{"formula": "C₁₂H₁₁Br₂HgN₉O", "sg": "No. 2", "xc": "r2SCAN+rVV10", "per-atom electron population of the occupied Hg(5d) states": 9.9, "occupied Hg 5d band centre relative to the VBM [eV]": -4.90, "per-atom electron population of the occupied C(2p) states": 2.6, "occupied C 2p band centre relative to the VBM [eV]": -4.62, "per-atom electron population of the occupied O(2p) states": 5.0, "occupied O 2p band centre relative to the VBM [eV]": -2.64}
{"formula": "Al₀.₆₂Si₀.₃₁Hf₀.₀₇O₁.₆₉ glass", "xc": "r2SCAN+rVV10", "remark": "a learned potential made the glass", "ρ [g cm⁻³]": 3.394, "Young's modulus [GPa]": 122.438, "average number of nearest neighbors per cation": 4.514, "mean bond length [Å]": 1.792, "formation energy per atom [eV/atom]": -3.142}
{"formula": "PtNi₂Co₂Fe", "sg": "No. 38", "case": "Amm2 ordering, 71% unlike pairs", "xc": "r²SCAN", "atomic volume [Å³ per atom]": 12}
{"formula": "Sn₂InPd₂RhY₃", "sg": "No. 38", "xc": "r²SCAN", "electric field gradient V_zz at Rh [×10²¹ V/m²]": 8.31, "rhodium electric field gradient (EFG) asymmetry parameter": 0.08, "electric field gradient V_zz at Pd [×10²¹ V/m²]": 16.8, "palladium electric field gradient (EFG) asymmetry parameter": 0.12, "Pd NQCC (absolute value) [MHz]": 269, "highest zero-field quadrupole resonance frequency of the Pd nuclei [MHz]": 80.4}
{"formula": "amorphous La2Hf2O7", "case": "Nb on Hf's site", "xc": "HSE06", "remark": "this method missed its lab check; a learned potential made the glass", "1σ site-to-site variation in the vertical trap level above E_V, charge state change +1 to 0 [eV]": 0.08, "1σ site-to-site variation in the vertical trap level above E_V, charge state change 0 to +1 [eV]": 0.15, "1σ site-to-site variation in the vertical trap level above E_V, charge state change -1 to 0 [eV]": 0.22}
{"formula": "Sn₂ZnSiO₅", "sg": "No. 107", "xc": "r2SCAN+rVV10", "formation energy per atom [eV/atom]": -1.8}
{"formula": "Sn₃Au₆Ca₂", "sg": "No. 189", "xc": "r²SCAN", "calculated energy band gap [eV]": 0.0}
{"formula": "SnCdCu₂Se₃S", "sg": "No. 8", "xc": "r2SCAN + spin-orbit coupling", "remark": "The undoped crystal's own electrons and holes change the coefficient by 10 μV/K or more up to 10¹⁹ per cm³ at 300 K, up to 10²⁰ at 600 K and up to 10²⁰ at 900 K, and the second set's often at heavier doping and lower temperature too. Those values, of which some even have their sign reversed, hang on the gap, and on giving electrons and holes the same relaxation time. r2SCAN usually makes a gap too narrow. HSE06 gives these bands a gap of 0.71 eV", "intrinsic σ/τ at room temperature [×10¹⁸ per Ω m s]": 0.32, "intrinsic σ/τ at 600 K [×10¹⁸ per Ω m s]": 1.3, "intrinsic σ/τ at 900 K [×10¹⁸ per Ω m s]": 2.7}
{"formula": "AuBaF₆", "sg": "No. 2", "xc": "r²SCAN", "Ba rms displacement from equilibrium along a, ⟨u_a²⟩^(1/2), at 298 K [Å]": 0.096, "u_rms(Ba) along b at 298 K [Å]": 0.106, "298 K rms displacement ⟨u_c²⟩^(1/2) of barium atoms [Å]": 0.106, "Au rms displacement from equilibrium along a, ⟨u_a²⟩^(1/2), at 298 K [Å]": 0.087, "u_rms(Au) along b at 298 K [Å]": 0.091, "298 K rms displacement ⟨u_c²⟩^(1/2) of gold atoms [Å]": 0.091}
{"formula": "IrLa₆Te₅", "sg": "No. 12", "xc": "r2SCAN+rVV10", "Ir atomic magnetic moment μ(Ir) [μB]": -0.08}
{"formula": "C₄H₁₀N₁₄O₃", "sg": "No. 2", "xc": "r2SCAN+rVV10", "nearest-neighbour H–N distance [Å]": 1.02, "nearest-neighbour O–N distance [Å]": 1.29, "nearest-neighbour C–N distance [Å]": 1.31, "shortest N–N distance [Å]": 1.31}
{"formula": "In₄TlBr₅", "sg": "No. 71", "xc": "r2SCAN+rVV10", "per-atom electron population of the occupied Br(4p) states": 5.3, "occupied Br 4p band centre relative to the VBM [eV]": -3.20}